Task: estimate the r²SCAN result for Ca4ZnGa2 in R-3m, #166.
Answer: minimum Ca–Ga interatomic distance 3.13 Å and minimum Ca–Zn interatomic distance 3.16 Å

Q: What does r²SCAN give for RbNTeO3F4 in P-1, #2?
A: The minimum N–O interatomic distance is 1.22 Å, the minimum Te–F interatomic distance is 1.89 Å and the minimum Rb–F interatomic distance is 2.83 Å.

Q: What does r²SCAN give for TiIrCuGa in F-43m, #216?
A: The minimum Ir–Ga interatomic distance is 2.63 Å, the minimum Ti–Cu interatomic distance is 2.63 Å and the minimum Ti–Ir interatomic distance is 2.63 Å.

Q: What does r2SCAN+rVV10 give for Ra2BiI in R-3m, #166?
A: The minimum Ra–Bi interatomic distance is 3.57 Å and the minimum Ra–I interatomic distance is 3.83 Å.

Q: What does r²SCAN give for CaMgCu2 in R-3m, #166?
A: The minimum Mg–Cu interatomic distance is 2.58 Å and the minimum Ca–Cu interatomic distance is 2.86 Å.

Task: estimate the r²SCAN result for Pd6Zn2B in Fm-3m.
Answer: minimum Pd–B interatomic distance 2.04 Å and minimum Pd–Zn interatomic distance 2.82 Å

Q: What does r²SCAN give for RbScS2 in R-3m, #166?
A: The minimum Sc–S interatomic distance is 2.62 Å and the minimum Rb–S interatomic distance is 3.27 Å.

Task: estimate the r2SCAN+U+rVV10 result for Rb2AgMoBr6 in R-3m, #166.
Answer: minimum Mo–Br interatomic distance 2.61 Å, minimum Ag–Br interatomic distance 2.78 Å and minimum Rb–Br interatomic distance 3.71 Å

Q: What does r2SCAN+U+rVV10 give for NiSnF4 in C2, #5?
A: The minimum Ni–F interatomic distance is 1.95 Å and the minimum Sn–F interatomic distance is 2.10 Å.

Task: estimate the r2SCAN+rVV10 result for Sr5OSe4 in I4, #79.
Answer: minimum Sr–O interatomic distance 2.43 Å and minimum Sr–Se interatomic distance 3.01 Å

Task: estimate the r²SCAN result for Na3Sc2AlSe6 in C2/m, #12.
Answer: minimum Al–Se interatomic distance 2.60 Å, minimum Sc–Se interatomic distance 2.72 Å and minimum Na–Se interatomic distance 2.95 Å

Q: What does r²SCAN give for CaHoCuSe2S in Cmcm?
A: The minimum Cu–S interatomic distance is 2.37 Å, the minimum Cu–Se interatomic distance is 2.44 Å, the minimum Ho–S interatomic distance is 2.76 Å and the minimum Ca–S interatomic distance is 2.89 Å.

Q: What does r²SCAN give for Y2Si3 in Cmcm, #63?
A: The nearest-neighbour spacing d(Si–Si) is 2.31 Å and the minimum Y–Si interatomic distance is 2.92 Å.

Task: estimate the r²SCAN result for RbNbB2O6 in Pmn21, #31.
Answer: minimum B–O interatomic distance 1.35 Å, minimum Nb–O interatomic distance 1.79 Å and minimum Rb–O interatomic distance 2.98 Å

Task: estimate the r²SCAN result for BaTc(PO4)2 in C2/m, #12.
Answer: minimum P–O interatomic distance 1.51 Å, minimum Tc–O interatomic distance 1.96 Å and minimum Ba–O interatomic distance 2.79 Å

Q: What does r²SCAN give for Ca2Cu5Al12 in R-3m, #166?
A: The minimum Cu–Al interatomic distance is 2.55 Å, the nearest-neighbour spacing d(Cu–Cu) is 2.60 Å and the minimum Ca–Al interatomic distance is 3.22 Å.

Q: What does r²SCAN give for HfZrCu6 in R-3, #148?
A: The nearest-neighbour spacing d(Cu–Cu) is 2.42 Å, the minimum Hf–Cu interatomic distance is 2.69 Å and the minimum Zr–Cu interatomic distance is 2.70 Å.

Task: estimate the r²SCAN result for Mg2Ir2In in P4/mbm, #127.
Answer: nearest-neighbour spacing d(Ir–Ir) 2.49 Å, minimum Ir–In interatomic distance 2.61 Å and minimum Mg–Ir interatomic distance 2.82 Å

Task: estimate the r²SCAN result for Sr2ZrTcO6 in P4/mmm, #123.
Answer: minimum Tc–O interatomic distance 1.98 Å, minimum Zr–O interatomic distance 2.03 Å and minimum Sr–O interatomic distance 2.82 Å

Q: What does r2SCAN+U give for CsKNpCl6 in P-31c, #163?
A: The minimum Np–Cl interatomic distance is 2.62 Å, the minimum K–Cl interatomic distance is 3.22 Å and the minimum Cs–Cl interatomic distance is 3.50 Å.

Q: What does r²SCAN give for ScRh2Sn in Fm-3m, #225?
A: The minimum Rh–Sn interatomic distance is 2.77 Å and the minimum Sc–Rh interatomic distance is 2.77 Å.

Q: What does r2SCAN+U give for BaSrLaWO6 in P-1?
A: The minimum W–O interatomic distance is 1.93 Å, the minimum La–O interatomic distance is 2.33 Å, the minimum Sr–O interatomic distance is 2.53 Å and the minimum Ba–O interatomic distance is 2.66 Å.

Task: estimate the r²SCAN result for Pd6GaGe in P4/mmm, #123.
Answer: minimum Pd–Ga interatomic distance 2.75 Å, minimum Pd–Ge interatomic distance 2.75 Å and nearest-neighbour spacing d(Pd–Pd) 2.75 Å

Task: estimate the r2SCAN+U+rVV10 result for Cs2WBr4Cl2 in C2/m, #12.
Answer: minimum W–Cl interatomic distance 2.38 Å, minimum W–Br interatomic distance 2.57 Å and minimum Cs–Br interatomic distance 3.65 Å

Q: What does r²SCAN give for Ba4MgCd in P4/mmm, #123?
A: The minimum Ba–Cd interatomic distance is 3.65 Å and the minimum Ba–Mg interatomic distance is 3.75 Å.

Q: What does r²SCAN give for NaEuGa4 in P-6m2, #187?
A: The nearest-neighbour spacing d(Ga–Ga) is 2.62 Å, the minimum Na–Ga interatomic distance is 2.95 Å and the minimum Eu–Ga interatomic distance is 3.05 Å.

Q: What does r²SCAN give for Ba2Pu3O8 in C2/m?
A: The minimum Pu–O interatomic distance is 2.20 Å and the minimum Ba–O interatomic distance is 2.64 Å.

Task: estimate the r²SCAN result for Cs2NpF6 in P-3m1, #164.
Answer: minimum Np–F interatomic distance 2.17 Å and minimum Cs–F interatomic distance 3.05 Å

Q: What does r²SCAN give for Sr3Si8P14 in P21/c, #14?
A: The nearest-neighbour spacing d(P–P) is 2.17 Å, the minimum Si–P interatomic distance is 2.23 Å and the minimum Sr–P interatomic distance is 3.02 Å.

Task: estimate the r²SCAN result for Rh2VSi in I4/mmm, #139.
Answer: minimum Rh–Si interatomic distance 2.61 Å and minimum Rh–V interatomic distance 2.61 Å

Q: What does r2SCAN+rVV10 give for K3La3ZrSe8 in R-3m, #166?
A: The minimum Zr–Se interatomic distance is 2.74 Å, the minimum La–Se interatomic distance is 2.99 Å and the minimum K–Se interatomic distance is 3.29 Å.

Q: What does r²SCAN give for Sc4SeS3 in P63/mmc, #194?
A: The minimum Sc–S interatomic distance is 2.56 Å and the minimum Sc–Se interatomic distance is 2.77 Å.